Computed values

[r²SCAN+rVV10] P21/c MoO2(10-1) on Cmcm HfSi2(001): work of separation W_sep = 1.88 J m⁻², shortest distance across the interface = 1.66 angstrom, work function difference (film minus the substrate) = 1.74 eV
[SG4] Al3Ta5 (I4/mcm), lattice parameters set to Ta5Ga3 values: calculated energy band gap = 0.00 eV